Compound  Space group  Theory  Result
B3NP2  P3m1  GFN1-xTB (tight binding)  unit-cell volume (Z = 2) 120.0 Å³; volume per atom 10.00 Å³
MgCuInSn  P3m1  r2SCAN  unit-cell volume 87.88 Å³; number of atoms in the cell 4
Al3NP2  Imm2  LDA  unit-cell volume (Z = 2) 193.6 Å³
In2SeS  R3m  PET-MAD-S 1.6+D3(BJ) (machine-learned potential)  unit-cell volume (hexagonal axes) 332.1 Å³; number of formula units Z 3; volume per atom 27.68 Å³